First-principles data

r²SCAN+U gives CrAuPt2O6 (C2/m, No. 12) (remark: the magnetic order is undecided) a magnetic moment of 3.0 μB/formula unit. DFT (PBEsol) gives ZnCo3 (P-6m2, No. 187) (remark: another spin order may be lower) a net moment of 4.07 μB/formula unit. r2SCAN meta-GGA gives Na2Zn2TeO6 (C2221) a magnetic moment of 0.00 μB/formula unit. r2SCAN meta-GGA predicts that BeNiFe2Sc4 (R-3m, No. 166) has a net magnetic moment of 2.66 μB per formula unit. r2SCAN meta-GGA gives AlGaTi4N2 (P-6m2, No. 187) a magnetic moment per formula unit of 0.00 μB. r²SCAN+U gives Cs3NpF7 (Cm) a net magnetic moment of 3.00 μB per formula unit. r2SCAN meta-GGA gives ScAu4In (I-4) a total spin moment of 0.00 μB/formula unit. r²SCAN+D4 predicts that Zr2CI2 (P3m1, No. 156) has a net moment of 0.00 μB/formula unit. PBEsol+SOC gives In4Mn (Im-3m, No. 229) a total magnetic moment per formula unit of 0.00 μB. DFT (PBE) predicts that Cr2CuS4 (Fd-3m, No. 227) has a total magnetic moment of 5.05 μB/formula unit. HSE06 hybrid DFT predicts that Co2Y2O5 (P42/m, No. 84) (remark: another spin order may be lower) has a total magnetic moment per formula unit of 2.00 μB. revPBE gives AlMn3 (I4/mmm, No. 139) a total spin moment per formula unit of 1.74 μB. r2SCAN meta-GGA predicts that HoHgCd (Immm) (remark: 4f moments left out; the magnetic order is undecided) has a total spin moment of 0.15 μB/formula unit. r2SCAN meta-GGA predicts that Ru5Sn7 (I4mm) has a total spin moment of 0.37 μB per formula unit. r2SCAN meta-GGA predicts that Sm6Co2Ga (Immm) (remark: 4f moments left out) has a net magnetic moment of 0.00 μB per formula unit. r2SCAN meta-GGA predicts that Sn4Ni3La3 (I-43d, No. 220) has a net moment per formula unit of 0.00 μB.